Computed values

Task: estimate the r²SCAN result for Ca4AgSn3 (space group P4/mmm).
Answer: ρ × λ (worst axis) 22.5 ×10⁻¹⁶ Ω m²

Task: estimate the r2SCAN+U result for Cu9O2(SeO3)4Cl6 (space group P1).
Answer: enthalpy of formation -0.85 eV atom⁻¹

Task: estimate the r²SCAN result for La3Co2Al3 (space group C2/m).
Answer: ε1 at 633 nm 1.3 and imaginary part of the relative permittivity at 633 nm 24

Q: What does r²SCAN give for ScAlSe3 (space group Ama2)?
A: The n (E ∥ a) is 2.573, the refractive index for light polarized along the b axis is 2.144 and the refractive index for light polarized along the c axis is 2.563.

Task: estimate the r²SCAN result for LiTa3O8 (space group P21/c).
Answer: pressure derivative of the band gap 13.9 meV/GPa, calculated volumetric deformation potential of the energy gap -1.66 eV, calculated volume deformation potential of the minimum direct band gap -1.82 eV and inverse volume compressibility 120 GPa

Task: estimate the GGA-PBEsol result for MgZn3SSe3 (space group P3m1).
Answer: length of lattice vector a 3.976 Å, cell length c 13.14 Å, density ρ 4.517 g/cc and average nearest-neighbour interatomic distance 2.413 Å

Task: estimate the r²SCAN result for SrPdSn4 (space group Cmcm).
Answer: electronic density of states at the Fermi level N(EF) 0.46 per eV per atom

Task: estimate the GGA-PBEsol result for a tungsten-for-vanadium substitution in 211 MAX phase vanadium aluminum carbide (substitution level 1/16).
Answer: energy of substitution 0.75 eV

Task: estimate the r²SCAN result for BaMg2GaSi (space group I4mm).
Answer: ⟨ε2^inter⟩ (800–2500 nm) 16

Experiment gives GeS (Pnma) a band gap of 1.77 eV (B16).
Task: estimate the HSE06+D3 result for orthorhombic germanium monosulfide (space group Pnma) (remark: D3 may have made this false).
Answer: calculated band gap Eg 1.77 eV

Task: estimate the r²SCAN result for CrNi3As4 (space group P2/m).
Answer: largest local spin moment inside an integration sphere 2.78 μ_B

In experiments on Ta (phase not stated), the bulk modulus is 194 GPa (isothermal, K' fixed at ultrasonic value, high-pressure X-ray diffraction).
Task: estimate the r²SCAN result for beta-Ta (space group P42/mnm).
Answer: K0 205 GPa

Task: estimate the r²SCAN result for VNi2Pd6 (space group C2/m).
Answer: unsigned quadrupole coupling constant (QCC) of Ni 11.8 MHz and highest zero-field quadrupole resonance frequency of the Ni nuclei 5.99 MHz

Q: What does SevenNet-l3i5 (machine-learned potential) give for Ru2Al3 (space group I4/mmm) (+0.75% uniaxial strain along [100])?
A: The average volume per atom is 13.8 A^3/atom.

Task: estimate the r2SCAN+rVV10 result for amorphous Sn57Ga23Ge20 oxide (remark: a learned potential made the glass).
Answer: density ρ 5.823 g/cc, Young's modulus (Y) 109.392 GPa, average coordination number of the cations 5.367, average bond length 1.988 Å and formation energy relative to the pure elements -1.772 eV atom⁻¹

Q: What does r²SCAN give for Pd6CuSe2 (space group Fmmm)?
A: The plasma energy is 3.59 eV, the root-mean-square Fermi velocity is 4.49 ×10⁵ m/s, the ρ0λ product is 18.2 ×10⁻¹⁶ Ω m², the plasma frequency along the direction where it is lowest is 2.50 eV, the largest principal plasma frequency is 4.12 eV and the ρλ product along the best axis is 14.6 ×10⁻¹⁶ Ω m².

Q: What does r2SCAN + SOC give for holes in Cs2MgH4 (space group I4/mmm)?
A: The (PF/τ)_max (300 K) is 26 ×10¹⁰ W/(m K² s), the (PF/τ)_max (600 K) is 47 ×10¹⁰ W/(m K² s) and the (PF/τ)_max (900 K) is 60 ×10¹⁰ W/(m K² s).

Task: estimate the r²SCAN result for Ca5Pt4Au(100) surface (space group P4/mmm) (terminated by Pt4Au over 5 Ca).
Answer: vacuum work function 5.00 eV

Q: What does r²SCAN give for Li3UN3 (space group Pm-3m)?
A: The n-type DOS effective mass is 0.69 m₀, the CB effective density of states at 300 K is 1.4e+19 cm^-3, the energy separation to the next conduction band is 1.25 eV, the valence-band hole effective mass is 0.48 m₀, the mdh* is 2.9 m₀ and the effective density of states for holes at T = 300 K is 1.2e+20 cm^-3.

Q: What does r2SCAN+rVV10 give for Y8SiTe4S3 (space group R-3m) (remark: metallic, and in good metals electrons carry most of the heat)?
A: The B/G is 1.61, the longitudinal sound velocity is 5.06 km/s, the shear sound velocity is 2.95 km/s, the average sound velocity is 3.27 km/s, the Debye temperature θD is 332 K and the glass limit of κ_lat is 0.71 W/mK.

Q: What does r2SCAN+U+rVV10 give for FeGaCl6 (space group Cm)?
A: The average volume of iron atoms by Bader partitioning is 11.2 Å3, the average volume of gallium atoms by Bader partitioning is 10.9 Å3 and the average volume of chlorine atoms by Bader partitioning is 32.9 Å3.

Task: estimate the r²SCAN result for Ti5WAl2 (space group I4/mmm).
Answer: ρ × λ (worst axis) 30.0 ×10⁻¹⁶ Ω m²

Q: What does GGA-PBEsol give for MnFe8Pd3 (space group Pmmm)?
A: The DOS within ~0.4 eV of EF is 0.941 states/eV per atom, the spin polarization P close to the Fermi level is -43.19 % and the largest on-site spin moment is 3.392 μ_B.

Q: What does r2SCAN+rVV10 give for hexagonal C(0001)/CsICl2(11-20) (remark: this method failed a lab check: work of separation)?
A: The W_sep is 0.257 J/m2.

Task: estimate the r²SCAN result for the (001) surface of MgAu5Ga (space group P4/mmm) (ending in half a plane of Ga over 2 Au).
Answer: vacuum work function 4.83 eV

Task: estimate the r2SCAN+rVV10 result for C11H8IN3O (space group P-1).
Answer: Bader partial charge averaged over C sites 0.35 e, Bader partial charge averaged over H sites 0.14 e, Bader partial charge averaged over O sites -1.22 e, Bader partial charge averaged over N sites -1.30 e and Bader partial charge averaged over I sites 0.12 e

Task: estimate the HSE06 result for a phosphorus-for-oxygen substitution in silicon-oxygen glass (33.3 at.% Si and 66.7 at.% O) (remark: this method failed its lab check; a learned potential made the glass; HSE06 spreads holes too much in silica).
Answer: std. dev. of the +1/0 charge transition level (above VBM, over sites) 0.42 eV and std. dev. of the 0/-1 charge transition level (above VBM, over sites) 0.11 eV

Q: What does BEEF-vdW give for In4AlP4Bi (space group Imm2)?
A: The DOS within ~0.2 eV of EF is 0.064 states/eV per atom.

Q: What does r²SCAN give for ZnGeO3 (zinc metagermanate) (space group Amm2)?
A: The clamped-ion dielectric permittivity ε(∞) is 3.11, the ε_ionic is 3.38, the refraction index is 1.76, the birefringence magnitude is 0.157, the normal-incidence reflectance below the band gap is 0.076 and the αel is 6.99 Å³ per formula unit.

Q: What does rVV10 give for Co4Pd3Ni3 (space group P3m1)?
A: The DOS within ~0.2 eV of EF is 1.197 states/eV per atom, the spin polarization P close to the Fermi level is -69.50 % and the largest on-site spin moment is 1.840 μ_B.

Q: What does r2SCAN+rVV10 give for H4MnAs3NS6 (space group R3) ((0001) in-plane biaxial strain of +2.25%)?
A: The electron effective mass is 0.92 m₀.

Task: estimate the r²SCAN result for In8Ga (space group I4/mmm).
Answer: electron occupation of the 5s subshell per indium atom 1.3, occupied In 5s band center relative to the Fermi level -4.51 eV, electron occupation of the 5p subshell per indium atom 1.7, occupied In 5p band center relative to the Fermi level -3.76 eV, electron occupation of the 4s subshell per gallium atom 1.4 and occupied Ga 4s band center relative to the Fermi level -4.92 eV